First-principles data

CoPd intermetallic [P3̄m1] by MEAM (force field) → unit-cell volume 78.28 Å³, number of formula units Z 3
bismuth silicon oxide (Bi₁₂SiO₂₀) [I23] by PBE → unit-cell volume (66 atoms) 1087 Å³
Rh5TlAl4 [P4/mmm] by PET-OMAD-S (machine-learned potential) → unit-cell volume (10 atoms) 139.7 Å³
SrZrF6 [Cmme] by MS1 → unit-cell volume 450.2 Å³, number of atoms in the cell 32
C₁₀H₈Br₂F₂Sb₂Pt [P1̄] by r2SCAN+D3(BJ) → unit-cell volume 337.0 Å³, number of atoms in the cell 25, volume per atom 13.48 Å³
Mg₂ZrPt₉ intermetallic [P4/mmm] by r2SCAN → unit-cell volume 186.2 Å³, number of formula units Z 1
Br₂HLu [P6₃/mmc] by r2SCAN+rVV10 → unit-cell volume (Z = 2) 167.2 Å³
Ta4NiAl [P4/mcc] by r2SCAN → unit-cell volume 196.2 Å³, number of atoms in the cell 12
NbRuBi intermetallic [F4̄3m] by r2SCAN+rVV10 → unit-cell volume 244.6 Å³, number of atoms in the cell 12
CsCl-type CuPd by LDA → unit-cell volume 25.14 Å³, number of atoms in the cell 2
Ba6Mg2Sb2Te5 [R-3m] by r2SCAN+rVV10 → unit-cell volume (hexagonal axes) 1773 Å³, number of atoms in the cell 45
FeVTe (iron vanadium telluride) [F4̄3m] by PBEsol → unit-cell volume 189.4 Å³, number of atoms in the cell 12
AsNaSi₃ [R3m] by r2SCAN → unit-cell volume (hexagonal axes, Z = 3) 325.9 Å³, volume per atom 21.73 Å³
Cd₃Hg₃S₄Se₂ [P3m1] by Stillinger-Weber (force field) → unit-cell volume 311.1 Å³, number of formula units Z 1, volume per atom 25.92 Å³
Mg₂ZnN₂ (magnesium zinc nitride) [C2/c] by HSE06 → unit-cell volume 232.6 Å³, number of formula units Z 4
rock-salt zirconium monosulfide [Fm3̄m] by r2SCAN → unit-cell volume 142.6 Å³, number of atoms in the cell 8